GdCuAl$_3$ [I4mm, No. 107] by r2SCAN (remark: the magnetic order is undecided) -> total magnetic moment per formula unit 7.12 μB
Li$_4$H(NH$_2$)$_3$ [P1, No. 1] by HSE06 -> total magnetic moment per formula unit 0.00 μB